| compound | symmetry | case | method | result | measured |
|---|---|---|---|---|---|
| Mn2B | I4/mcm | -1% biaxial strain in the (100) plane | PBEsol+DMFT | electronic specific heat coefficient 6.657 mJ/(mol K²) | unstrained Mn2B (phase not stated): Sommerfeld coefficient = 13.761 mJ/(mol K²) |
| ScP | P6_3/mmc | - | r2SCAN | energy above the ground-state hull 57 meV atom⁻¹; energy of cohesion 5.34 eV per atom; total density of states (TDOS) at EF 0.11 per eV per atom; γ_band 0.50 mJ/(mol K²); mass density 3.29 g/cm³ | ScP (Fm-3m): cohesive energy = 1062 kJ/mol (heats of formation), density = 3.28 g/cm³ (X-ray) |